DFT results

According to r2SCAN, Rb2CsKAg4Te4 (space group C2/m) has a volume of the conventional unit cell of 837.7 Å³, a number of formula units Z of 2 and a volume per atom of 34.91 Å³.

At the r2SCAN level, monoclinic ZnGa₂Se₃S (space group Cm, monoclinic) shows a unit-cell volume of 325.2 Å³, a number of formula units Z of 2 and a volume per atom of 23.23 Å³.

According to r2SCAN, cubic MnNi₂Zn (space group Fm-3m, cubic) has a volume of the conventional unit cell of 190.2 Å³ and a number of formula units Z of 4.

According to MACE-MPA-0 (machine-learned potential), TlAlW2O8 (space group P-3m1) has a unit cell volume (Z = 1) of 210.5 Å³.

According to r²SCAN+rVV10, monoclinic C₃H₉Cl₂CuNO₂ (space group P2₁/c, monoclinic) has a conventional cell volume of 753.1 Å³, a number of atoms in the cell of 72 and a volume per atom of 10.46 Å³.

At the PBEsol level, ThY (space group Pm-3m) shows a volume of the conventional unit cell (2 atoms) of 61.61 Å³ and a volume per atom of 30.81 Å³.

According to MACE-MPA-0 (machine-learned potential), tetragonal CdMgTiSe₄ (space group I-4, tetragonal) has a unit cell volume of 405.7 Å³ and a number of formula units Z of 2.

At the r2SCAN level, Na4Ba4CaCd3Ga4Se16 (space group I-4) shows a cell volume V (Z = 2) of 1805 Å³.

According to PBEsol, rhombohedral Lu₄RuAuAg₂ (space group R-3m, rhombohedral) has a unit cell volume (hexagonal axes) of 484.5 Å³ and a number of atoms in the cell of 24.

At the r2SCAN level, Cu2SiS2Se (space group Imm2) shows a unit cell volume (12 atoms) of 222.4 Å³.

At the r2SCAN level, tetragonal YScCu₂O₂Te₂ (space group P4mm, tetragonal) shows a unit cell volume of 142.2 Å³ and a number of atoms in the cell of 8.

According to PBEsol, tetragonal indium monotelluride (space group I4/mcm, tetragonal) has a cell volume of 489.9 Å³, a number of atoms in the cell of 16 and a volume per atom of 30.62 Å³.

According to rev-vdW-DF2, P (space group Pm-3m) has a cell volume of 14.65 Å³ and a number of atoms in the cell of 1.

According to HSE06, tetragonal Mn₅Ga₂Pb (space group I-4m2, tetragonal) (remark: not the ground state) has a unit-cell volume (16 atoms) of 293.2 Å³ and a volume per atom of 18.33 Å³.

According to r2SCAN, orthorhombic TiCrMo (space group Imma, orthorhombic) has a unit cell volume of 180.2 Å³ and a number of atoms in the cell of 12.

According to r²SCAN+U+rVV10, BiNi2AlO6 (space group R3) has a unit-cell volume (hexagonal axes, 30 atoms) of 314.4 Å³.

According to PBE, tetragonal U₂BiH₂ (space group I4/mmm, tetragonal) has a unit cell volume (Z = 2) of 173.4 Å³.

According to r2SCAN, NaO2Br (space group P21/c) has a unit cell volume (Z = 4) of 271.0 Å³.

According to r²SCAN+rVV10, monoclinic Cu₂HfTe₃ (space group C2/m, monoclinic) has a unit cell volume of 576.2 Å³ and a number of atoms in the cell of 24.

At the PBEsol level, BaMg2SbBi (space group Cm) shows a volume of the unit cell (10 atoms) of 324.6 Å³.

At the PBEsol level, rhombohedral LaPdGaSi (space group R3m, rhombohedral) shows a unit cell volume (hexagonal axes, 12 atoms) of 241.1 Å³.

At the PW91 level, orthorhombic LiZn (space group Cmmm, orthorhombic) shows a cell volume of 176.7 Å³ and a number of atoms in the cell of 12.

At the rVV10 level, monoclinic C₆H₅N₃OS (space group P2₁, monoclinic) shows a unit cell volume of 326.4 Å³ and a number of formula units Z of 2.

At the PBE level, orthorhombic MgIn₃ (space group Pmmn, orthorhombic) shows a cell volume V (Z = 2) of 206.1 Å³.

According to r2SCAN, trigonal SrFe₂O₆ (space group P-31m, trigonal) has a volume of the unit cell of 110.4 Å³, a number of formula units Z of 1 and a volume per atom of 12.27 Å³.

At the r²SCAN+rVV10 level, monoclinic GdTmCl₆ (space group C2, monoclinic) shows a volume of the conventional unit cell (16 atoms) of 475.4 Å³.

At the r2SCAN level, orthorhombic Pt₆Cu₅Si (space group Immm, orthorhombic) shows a volume of the conventional unit cell of 322.6 Å³ and a number of atoms in the cell of 24.

At the r²SCAN+rVV10 level, C2H6TeI2 (space group C2/c) shows a conventional cell volume (Z = 4) of 798.6 Å³.

At the MACE-MPA-0 (machine-learned potential) level, cubic Ti₂MoAl (space group Fm-3m, cubic) shows a unit cell volume of 248.8 Å³ and a number of formula units Z of 4.

At the PET-OMAD-S (machine-learned potential) level, Au2SnBi (space group Pmmn) shows a conventional cell volume (Z = 2) of 189.8 Å³ and a volume per atom of 23.73 Å³.

At the MACE-MPA-0 (machine-learned potential) level, hexagonal Ti₅Ge₃C (space group P6₃/mcm, hexagonal) shows a cell volume V (Z = 2) of 260.4 Å³ and a volume per atom of 14.46 Å³.

At the MACE-MPA-0 (machine-learned potential) level, rhombohedral Mg₂TiHfO₆ (space group R3, rhombohedral) shows a unit-cell volume (hexagonal axes, 30 atoms) of 336.4 Å³ and a volume per atom of 11.21 Å³.